DFT results

PbI2(0001) [4H polytype] on a Nd2O2Te(103) substrate by r²SCAN+rVV10 with HSE06 band edges (remark: 4f levels left out) -> valence band step from Nd2O2Te to PbI2 -2.17 eV, conduction band step from Nd2O2Te to PbI2 -2.14 eV
P21/c HfO2(11-1) on I4/mmm Na2HgO2(001) by r²SCAN+rVV10 with HSE06 band edges -> valence band step from Na2HgO2 to HfO2 -1.23 eV, conduction band step from Na2HgO2 to HfO2 1.64 eV